Simulation summary

HSE06 with spin–orbit coupling gives electrons in Ag2SnTeS2 (Imm2) a thermoelectric power at 900 K and a carrier density of 1e+18 cm⁻³ of -417 uV/K, a thermoelectric power at 900 K and a carrier density of 1e+19 cm⁻³ of -237 uV/K and a thermoelectric power at 900 K and a carrier density of 1e+20 cm⁻³ of -135 uV/K.